WTa2 in P-3m1 by PET-OMat-S (machine-learned potential) -> cell volume V 52.40 Å³, number of atoms in the cell 3, volume per atom 17.47 Å³
Sc5Zr5Sb6 in Amm2 by r2SCAN -> cell volume V (Z = 2) 730.2 Å³
Na4Mn3USe8 in R-3m by r2SCAN -> cell volume V (hexagonal axes, 48 atoms) 1105 Å³
Mg2GePbP4 in I-4 by PBEsol -> cell volume V 384.6 Å³, number of atoms in the cell 16
InGaAl2S6 in Cm by MACE-MPA-0 (machine-learned potential) -> cell volume V 414.5 Å³, number of formula units Z 2
Cd4Te3Se in P-43m by LDA -> cell volume V (8 atoms) 248.8 Å³, volume per atom 31.10 Å³
lithium iron arsenate in I-4 by PBE -> cell volume V 191.9 Å³, number of formula units Z 2
MnCo2Bi3S6 in C2/m by HISS (remark: doubtful) -> cell volume V (24 atoms) 490.5 Å³
CoPd5Cu6Sn4 in Fmmm by r2SCAN -> cell volume V 950.6 Å³, number of formula units Z 4, volume per atom 14.85 Å³
SrLa2 in I4/mmm by LDA -> cell volume V (6 atoms) 219.9 Å³, volume per atom 36.66 Å³
LiNiN in P-6m2 by PBEsol -> cell volume V (3 atoms) 37.11 Å³
LiAg4Cl5 in I4/m by HSE06 -> cell volume V 423.8 Å³, number of formula units Z 2
Ga2AsP in Cmmm by r2SCAN+D3(BJ) -> cell volume V (16 atoms) 361.3 Å³
Fr2Ni3Te4 in Fmmm by PET-MAD-S 1.6 (machine-learned potential) -> cell volume V (Z = 4) 1217 Å³, volume per atom 33.80 Å³
Mn3ZnN antiperovskite by r2SCAN -> cell volume V 61.55 Å³, number of formula units Z 1
AgCd2AtO6 in R3 by r2SCAN -> cell volume V (hexagonal axes) 415.2 Å³, number of atoms in the cell 30, volume per atom 13.84 Å³
Mg2AuAg in Fm-3m by PBEsol -> cell volume V (16 atoms) 277.9 Å³
BaSrCrSnO6 in F-43m by r2SCAN -> cell volume V 508.8 Å³, number of atoms in the cell 40, volume per atom 12.72 Å³
Ir3PtCu2Al10 in Amm2 by PET-MAD-S 1.6 (machine-learned potential) -> cell volume V (32 atoms) 447.8 Å³
V4AuSiC2 in P-6m2 by PBEsol -> cell volume V (Z = 1) 92.83 Å³
Ba2CaSrTaNbO9 in P3m1 by MACE-MPA-0 (machine-learned potential) -> cell volume V 239.9 Å³, number of formula units Z 1
LaLuCd2In2 in P3m1 by r2SCAN -> cell volume V 156.2 Å³, number of atoms in the cell 6, volume per atom 26.03 Å³
BaCa2Bi2 in Pnma by r2SCAN+rVV10 -> cell volume V (20 atoms) 757.0 Å³
CeCO in C2/m by MACE-MPA-0 (machine-learned potential) -> cell volume V 181.1 Å³, number of formula units Z 4, volume per atom 15.09 Å³
Zr5Ir4Co in P4/mmm by SevenNet-l3i5 (machine-learned potential) -> cell volume V 177.1 Å³, number of formula units Z 1
Li2FeTe2 in P-4m2 by SevenNet-l3i5 (machine-learned potential) (remark: not the ground state) -> cell volume V (Z = 1) 128.5 Å³
Pt3Au5 in R-3m by LAK -> cell volume V (hexagonal axes) 429.0 Å³, number of formula units Z 3, volume per atom 17.87 Å³
BaMg2Rh in Cmcm by r2SCAN -> cell volume V (16 atoms) 421.4 Å³
Zr6Pt2P in P-62m by r2SCAN -> cell volume V (9 atoms) 178.5 Å³
double perovskite Ba2YSbO6 by r2SCAN -> cell volume V 600.0 Å³, number of formula units Z 4
ordered AlTe0.5Se0.5 in R3m by PBE+D3(BJ) -> cell volume V (hexagonal axes, 24 atoms) 655.5 Å³, volume per atom 27.31 Å³
CdSnS2 in R-3m by PBEsol -> cell volume V (hexagonal axes, Z = 3) 261.6 Å³